DFT results

- ordered Zr0.5Hf0.5C (space group P4/mmm, #123): PBEsol volume of the conventional unit cell 49.88 Å³, number of atoms in the cell 4
- TiCr3N4 (space group Pm-3m, #221): r2SCAN (remark: not the ground state) cell volume V (8 atoms) 73.67 Å³
- PbGe7 (space group P3m1): PET-OMAD-S (machine-learned potential) volume of the conventional unit cell (Z = 1) 199.1 Å³
- TlI-type AgCl (space group Cmcm): MACE-MPA-0+D3(BJ) (machine-learned potential) unit-cell volume (8 atoms) 161.2 Å³
- PdS5 (space group C2/m): PBEsol volume of the unit cell 228.1 Å³, number of atoms in the cell 12
- PtFe (space group R-3m, #166): PBE unit cell volume (hexagonal axes) 84.70 Å³, number of atoms in the cell 6, volume per atom 14.12 Å³
- TiBiO3 (space group Pm-3m, #221): r²SCAN+rVV10 cell volume 60.59 Å³, number of atoms in the cell 5
- Ge3Sn3N8 (space group Pm, #6): PET-OMat-S (machine-learned potential) volume of the unit cell 208.0 Å³, number of formula units Z 1